Within PBE+D3(BJ), V2SeTe3 (space group P3m1, No. 156) is found to have a unit cell volume of 136.4 Å³ and a number of formula units Z of 1. Within r2SCAN+U, ScNi2SbO6 (space group R3, No. 146) is found to have a unit cell volume (hexagonal axes) of 326.1 Å³ and a number of atoms in the cell of 30. Within HSE06+D3(BJ), C3H12AlN (space group R3m) is found to have a unit cell volume (hexagonal axes) of 474.8 Å³ and a number of atoms in the cell of 51. Within r2SCAN+rVV10, GaCoSb2 (space group Cmce, No. 64) is found to have a unit cell volume of 625.9 Å³ and a number of atoms in the cell of 32. Within r2SCAN+U, Mg2CoMoO6 (space group R3) is found to have a unit cell volume (hexagonal axes) of 316.2 Å³, a number of atoms in the cell of 30 and a volume per atom of 10.54 Å³. Within r2SCAN, BiMnO3 (space group R3) (remark: not the ground state) is found to have a unit cell volume (hexagonal axes) of 369.1 Å³ and a number of atoms in the cell of 30. Within r2SCAN, Ir3YLa5 (space group Cm, No. 8) is found to have a unit cell volume (Z = 2) of 556.6 Å³. Within optB88-vdW, CsH2I (space group Pmmn, No. 59) is found to have a unit cell volume (8 atoms) of 247.6 Å³. Within PBEsol, cadmium gallate (CdGa2O4) (space group R3m, No. 160) is found to have a unit cell volume (hexagonal axes) of 501.2 Å³ and a number of formula units Z of 6. GaCuPtIr (space group F-43m, No. 216) was studied in LDA, where its unit cell volume (Z = 4) equals 210.6 Å³. SnSiO4 (space group P21/c) was studied in PBEsol, where its unit cell volume equals 118.0 Å³ and its number of formula units Z equals 2. Within r2SCAN, GaIn3As4 (space group P3m1, No. 156) is found to have a unit cell volume of 216.7 Å³ and a number of atoms in the cell of 8. iron trigallide (FeGa3) (space group P42/mnm, No. 136) was studied in PBEsol, where its unit cell volume (Z = 4) equals 246.3 Å³. Within PET-OMat-S (machine-learned potential), AlGa5N2As4 (space group Cm, No. 8) is found to have a unit cell volume of 456.7 Å³ and a number of atoms in the cell of 24. AgMg2GaS4 (space group Pmn21) was studied in HSE06, where its unit cell volume (16 atoms) equals 357.0 Å³. Within LDA, antiperovskite CdCNi3 (space group Pm-3m) is found to have a unit cell volume of 53.94 Å³, a number of formula units Z of 1 and a volume per atom of 10.79 Å³.